Calculated properties

[DFT-r2SCAN] TbPtGe₂ (#71): electrons per atom (filled shells, Tb 5d) = 2.2, band centre from the Fermi level (filled shells, Tb 5d) = -3.08 eV, electrons per atom (filled shells, Pt 5d) = 8.9, band centre from the Fermi level (filled shells, Pt 5d) = -4.42 eV, electrons per atom (filled shells, Ge 4s) = 1.4, band centre from the Fermi level (filled shells, Ge 4s) = -9.25 eV
[DFT-r2SCAN] SrCe₂Se₂F₄ (#139): electrons per atom (filled shells, Ce 5d) = 1.3, band centre from the valence band top (filled shells, Ce 5d) = -3.74 eV, electrons per atom (filled shells, Ce 4f) = 1.2, band centre from the valence band top (filled shells, Ce 4f) = -0.33 eV, electrons per atom (filled shells, Se 4p) = 4.6, band centre from the valence band top (filled shells, Se 4p) = -2.52 eV
[r2SCAN+rVV10] TlInGa₂I₈ (#119): electrons per atom (filled shells, Ga 4s) = 1.1, band centre from the valence band top (filled shells, Ga 4s) = -7.15 eV, electrons per atom (filled shells, Ga 4p) = 1.8, electrons per atom (filled shells, I 5p) = 5.2, band centre from the valence band top (filled shells, I 5p) = -1.55 eV
[DFT-r2SCAN] Fe₂CoSi (#99): electrons per atom (filled shells, Fe 3d) = 6.8, band centre from the Fermi level (filled shells, Fe 3d) = -2.77 eV, electrons per atom (filled shells, Co 3d) = 7.9, band centre from the Fermi level (filled shells, Co 3d) = -2.67 eV, electrons per atom (filled shells, Si 3p) = 3.0, band centre from the Fermi level (filled shells, Si 3p) = -5.23 eV
[r2SCAN+rVV10] ZnInBr₃ (#1): electrons per atom (filled shells, Zn 3d) = 10, band centre from the valence band top (filled shells, Zn 3d) = -6.32 eV, electrons per atom (filled shells, In 5s) = 2.0, band centre from the valence band top (filled shells, In 5s) = -2.20 eV, electrons per atom (filled shells, In 5p) = 0.8, electrons per atom (filled shells, Br 4p) = 5.5
[DFT-r2SCAN] Ta4FeGa (P4/mcc): electrons per atom (filled shells, Ta 5d) = 4.0, band centre from the Fermi level (filled shells, Ta 5d) = -2.07 eV, electrons per atom (filled shells, Fe 3d) = 6.7, band centre from the Fermi level (filled shells, Fe 3d) = -2.54 eV, electrons per atom (filled shells, Ga 4s) = 1.0, band centre from the Fermi level (filled shells, Ga 4s) = -7.42 eV
[DFT-r2SCAN] SrAu₄ZnIn (#119): electrons per atom (filled shells, In 5p) = 2.7, band centre from the Fermi level (filled shells, In 5p) = -3.94 eV
[DFT-r2SCAN] BaCeCrN₄ (#11): electrons per atom (filled shells, Ba 5p) = 5.9, band centre from the valence band top (filled shells, Ba 5p) = -11.68 eV, electrons per atom (filled shells, Ce 5d) = 1.6, band centre from the valence band top (filled shells, Ce 5d) = -2.47 eV, electrons per atom (filled shells, Ce 4f) = 1.0, band centre from the valence band top (filled shells, Ce 4f) = -0.94 eV
[DFT-r2SCAN] GdHoO₂Se (#156): electrons per atom (filled shells, O 2p) = 4.9, band centre from the valence band top (filled shells, O 2p) = -3.37 eV, electrons per atom (filled shells, Se 4p) = 4.7, band centre from the valence band top (filled shells, Se 4p) = -1.80 eV
[DFT-r2SCAN] CaTiIr (#129): electrons per atom (filled shells, Ti 3d) = 2.9, band centre from the Fermi level (filled shells, Ti 3d) = -2.47 eV, electrons per atom (filled shells, Ir 5d) = 8.2, band centre from the Fermi level (filled shells, Ir 5d) = -3.06 eV
[DFT-r2SCAN] La₂PtGa₃ (#69): electrons per atom (filled shells, La 5d) = 2.0, band centre from the Fermi level (filled shells, La 5d) = -2.23 eV, electrons per atom (filled shells, La 4f) = 0.2, band centre from the Fermi level (filled shells, La 4f) = -1.54 eV, electrons per atom (filled shells, Pt 5d) = 8.9, band centre from the Fermi level (filled shells, Pt 5d) = -3.26 eV
[DFT-r2SCAN] Lu₂S₃ (lutetium sulfide) (#62): electrons per atom (filled shells, Lu 5d) = 1.9, electrons per atom (filled shells, Lu 4f) = 14, band centre from the valence band top (filled shells, Lu 4f) = -4.30 eV, electrons per atom (filled shells, S 3p) = 4.7, band centre from the valence band top (filled shells, S 3p) = -2.54 eV
[DFT-r2SCAN] NbGaAl₂ (#119): electrons per atom (filled shells, Nb 4d) = 4.8, band centre from the Fermi level (filled shells, Nb 4d) = -2.40 eV, electrons per atom (filled shells, Ga 4s) = 0.9, band centre from the Fermi level (filled shells, Ga 4s) = -7.31 eV, electrons per atom (filled shells, Ga 4p) = 2.3, band centre from the Fermi level (filled shells, Ga 4p) = -3.89 eV
[DFT-r2SCAN] HfCuZn₄ (#123): electrons per atom (filled shells, Hf 5d) = 3.7, band centre from the Fermi level (filled shells, Hf 5d) = -1.88 eV, electrons per atom (filled shells, Cu 3d) = 9.8, band centre from the Fermi level (filled shells, Cu 3d) = -3.41 eV, electrons per atom (filled shells, Zn 3d) = 10, band centre from the Fermi level (filled shells, Zn 3d) = -7.70 eV
[r2SCAN+rVV10] ordered La₃IrTe₀.₅Se₁.₅ (#12): electrons per atom (filled shells, Te 5s) = 1.5, band centre from the Fermi level (filled shells, Te 5s) = -11.94 eV, electrons per atom (filled shells, Te 5p) = 4.4, band centre from the Fermi level (filled shells, Te 5p) = -3.67 eV, electrons per atom (filled shells, Se 4p) = 4.6, band centre from the Fermi level (filled shells, Se 4p) = -3.77 eV
[r2SCAN+U] Ca₂NiRhO₆ (#14): electrons per atom (filled shells, Ni 3d) = 8.1, band centre from the valence band top (filled shells, Ni 3d) = -2.88 eV, electrons per atom (filled shells, Rh 4d) = 6.5, band centre from the valence band top (filled shells, Rh 4d) = -4.77 eV, electrons per atom (filled shells, O 2p) = 5.0, band centre from the valence band top (filled shells, O 2p) = -2.48 eV
[DFT-r2SCAN] ordered BaMg₀.₅Zn₀.₅ (#123): electrons per atom (filled shells, Ba 5p) = 6.0, band centre from the Fermi level (filled shells, Ba 5p) = -14.18 eV, electrons per atom (filled shells, Zn 3d) = 10, band centre from the Fermi level (filled shells, Zn 3d) = -7.09 eV
[DFT-r2SCAN] Sr₂Eu(AsO₄)₂ (#166): electrons per atom (filled shells, As 4p) = 1.2, band centre from the Fermi level (filled shells, As 4p) = -9.03 eV, electrons per atom (filled shells, O 2p) = 4.8, band centre from the Fermi level (filled shells, O 2p) = -6.59 eV
[DFT-r2SCAN] AcCrOSe2 (C2/m): electrons per atom (filled shells, O 2p) = 4.7, band centre from the Fermi level (filled shells, O 2p) = -3.98 eV, electrons per atom (filled shells, Se 4p) = 4.5, band centre from the Fermi level (filled shells, Se 4p) = -2.93 eV
[r2SCAN+rVV10] C₂₄H₁₀Cl₄N₂ (#15): electrons per atom (filled shells, Cl 3p) = 4.9, band centre from the valence band top (filled shells, Cl 3p) = -4.41 eV
[DFT-r2SCAN] Eu₅Sn₃H (#140): electrons per atom (filled shells, Sn 5p) = 3.0, band centre from the Fermi level (filled shells, Sn 5p) = -1.39 eV, electrons per atom (filled shells, H 1s) = 1.2, band centre from the Fermi level (filled shells, H 1s) = -4.19 eV
[DFT-r2SCAN] La₇IrPt₄ (#8): electrons per atom (filled shells, La 5d) = 2.0, band centre from the Fermi level (filled shells, La 5d) = -2.43 eV, electrons per atom (filled shells, La 4f) = 0.2, band centre from the Fermi level (filled shells, La 4f) = -2.50 eV, electrons per atom (filled shells, Ir 5d) = 8.0, band centre from the Fermi level (filled shells, Ir 5d) = -2.73 eV
[DFT-r2SCAN] Rh₂CrGa (#225): electrons per atom (filled shells, Rh 4d) = 8.4, band centre from the Fermi level (filled shells, Rh 4d) = -3.03 eV, electrons per atom (filled shells, Cr 3d) = 4.8, band centre from the Fermi level (filled shells, Cr 3d) = -2.18 eV, electrons per atom (filled shells, Ga 4s) = 1.2, band centre from the Fermi level (filled shells, Ga 4s) = -7.38 eV
[DFT-r2SCAN] In₂Ga₃Sn (#15): electrons per atom (filled shells, In 5s) = 1.2, band centre from the Fermi level (filled shells, In 5s) = -4.62 eV, electrons per atom (filled shells, In 5p) = 1.6, band centre from the Fermi level (filled shells, In 5p) = -4.10 eV, electrons per atom (filled shells, Ga 4s) = 1.3, band centre from the Fermi level (filled shells, Ga 4s) = -5.48 eV